Calculated properties

compound  symmetry  system  theory  remark  result
tetragonal As2BaCr2(103) slab  I4/mmm  top layer Cr, then As  r2SCAN  -  local magnetic moment of the topmost Cr atoms 3.38 Bohr magnetons
rhombohedral CaO2V(01-15) slab  R-3m  top layer a half-occupied layer of O, then a half-occupied layer of V, a half-occupied layer of O and Ca  r2SCAN+U  -  local magnetic moment of the topmost V atoms 1.34 Bohr magnetons
purpurite (manganese(III) phosphate)  -  (110) facet, top layer O, then O and P  r2SCAN+U  -  local magnetic moment of the topmost Mn atoms 3.23 Bohr magnetons
tetragonal CoPd2Pt2(101) slab  I4/mmm  top layer a half-occupied layer of Co, then Pd  r2SCAN  -  local magnetic moment of the topmost Co atoms 2.25 Bohr magnetons; local magnetic moment of the topmost Pt atoms 0.40 Bohr magnetons
tetragonal NbPt2Ti5(001) slab  P-4m2  top layer a half-occupied layer of Ti, then Ti2Pt  r2SCAN  -  local magnetic moment of the topmost Ti atoms 0.57 Bohr magnetons
monoclinic CuMnTe4(001) slab  P2/m  top layer a half-occupied layer of Cu, then Te  r2SCAN+rVV10  -  local magnetic moment of the topmost Mn atoms 3.69 Bohr magnetons
FeB-type CuEu(001) slab  -  top layer Eu, then Cu  r2SCAN  -  local magnetic moment of the topmost Eu atoms 6.93 Bohr magnetons
YbVO4  I41/amd  (100) surface, ending in O over YbVO2  r2SCAN  -  local magnetic moment of the topmost Yb atoms 0.94 Bohr magnetons
rhombohedral Te3Ti2(2-1-16) slab  R-3  top layer 3 Te, then Ti  r2SCAN+rVV10  -  local magnetic moment of the topmost Ti atoms 0.72 Bohr magnetons
orthorhombic CoZr3(010) slab  Cmcm  top layer Zr, then 2 Zr  r2SCAN  -  local magnetic moment of the topmost Co atoms 0.13 Bohr magnetons
MnNi3Al2  P-3m1  (0001) surface, ending in half a plane of Ni over Al  r2SCAN  -  local magnetic moment of the topmost Ni atoms 0.25 Bohr magnetons; local magnetic moment of the topmost Mn atoms 3.45 Bohr magnetons
monoclinic LaMoO4(010) slab  C2/c  top layer 2 O, then La  r2SCAN+U  -  local magnetic moment of the topmost Mo atoms 0.45 Bohr magnetons
tetragonal Bi2NbTi5(001) slab  P-4m2  top layer a half-occupied layer of Ti, then Bi  r2SCAN  -  local magnetic moment of the topmost Ti atoms 1.05 Bohr magnetons
CeOs2B2  Fddd  (010) surface, ending in B over CeOs2  r2SCAN  -  local magnetic moment of the topmost Ce atoms 0.98 Bohr magnetons
BaLa2CoS5  I4/mcm  (101) surface, ending in half a plane of S over La  r2SCAN  -  local magnetic moment of the topmost Co atoms 2.27 Bohr magnetons
orthorhombic F4FeZn(010) slab  Cmmm  top layer F, then ZnFeF2  r2SCAN+U  -  local magnetic moment of the topmost Fe atoms 3.42 Bohr magnetons
trigonal iron thiogallate(0001) slab  P-3m1  top layer S, then Ga  r2SCAN+rVV10  -  local magnetic moment of the topmost Fe atoms 3.43 Bohr magnetons
monoclinic NaNd2O6Os(001) slab  P2_1/c  top layer a half-occupied layer of Nd, then O, O, O, NaOs, O, O, O, 2 Nd and O  r2SCAN  4f moments left out  local magnetic moment of the topmost Os atoms 1.31 Bohr magnetons
Cs2IrCl6  Fm-3m  (110) surface, ending in 2 Cl over Cs2IrCl2  r2SCAN+rVV10  -  local magnetic moment of the topmost Ir atoms 0.58 Bohr magnetons
tetragonal AsCr2(100) slab  P4/nmm  top layer AsCr2, then AsCr2  r2SCAN  -  local magnetic moment of the topmost Cr atoms 3.48 Bohr magnetons
rhombohedral CaO3V(10-11) slab  R-3c  top layer a half-occupied layer of CaO, then O  r2SCAN  -  local magnetic moment of the topmost V atoms 0.30 Bohr magnetons